Computed values

At the HSE06 level, ScCaRbCl6 in P-31c shows a theoretical band gap Eg of 5.9 eV. At the r²SCAN level, the point defect P_Al^{×} (site 3 of 5) in Al5GaInP7 in R3m (42-atom cell) shows a theoretical largest energy gap near the Fermi level of 0.392 eV and a theoretical energy separation between the highest filled and lowest empty states of 0.157 eV. At the r²SCAN level, Mo3WB4 in Amm2 shows an EFG tensor eigenvalue Vzz for W of 3.92 ×10²¹ V/m² and a (Vxx − Vyy)/Vzz at the W site of 0.49. According to PBEsol, manganese monogermanide (MnGe) in P6/mmm (spins ferromagnetic) has an E_f of -0.2 eV/atom.